DFT results

[r2SCAN shifted to the HSE06 gap] KAgB2Cl8 in R-3: refractive index extrapolated to infinite wavelength = 1.72, electronic contribution to the dielectric constant = 2.97, refractive index at a wavelength of 589 nm = 1.75, static electronic birefringence = 0.003, optical anisotropy Δn (589 nm) = 0.003, V-number = 50
[HSE06 hybrid DFT] Zr2SnC MAX phase: bulk modulus K = 138 GPa
[r2SCAN meta-GGA] BaPd4Bi12 in Im-3, (100)-oriented surface, slab: large: E_ads(H) from r2SCAN = 0.23 eV, ΔE_ads(CO) at the r²SCAN level = -0.60 eV, ΔE(H*) − ΔE(CO*) computed with r2SCAN = 0.83 eV
[r2SCAN+rVV10] Na4LiAt5 in R-3m: formation energy = -1.2 eV/atom
[r2SCAN meta-GGA] CaPtZnGe2 in I-4m2: Re εr at 633 nm wavelength = 3.0, imaginary relative permittivity (2nk) at 633 nm = 14
[r2SCAN+U] Sr4MnTiO8 in Cmmm, V_Sr[0] center, Sr-rich chemical potentials, position 4i, (x, y, z) = (0, 0.35, 0): variation of the total magnetic moment = 2 Bohr magnetons
[optB86b-vdW] Cd3Pt4Al in I4/mmm: DOS within ~0.2 eV of EF = 0.248 states/eV per atom
[DFT-LDA] Cs2RbScF6 in Fm-3m, (110)-oriented surface, d_slab = 13.2 Å: surface electron affinity χ = 1.3 eV